DFT results

Compound & Symmetry & Theory & X-ray linear dichroism (XLD) at the oxygen K edge [Mb] & BSE core-exciton binding energy of the first O K-edge peak [eV] \\
\hline
lithium gold oxide (Li$_{3}$AuO$_{3}$) & P4$_{2}$/mnm, tetragonal & BSE on r2SCAN & 3.35 & 2.5 \\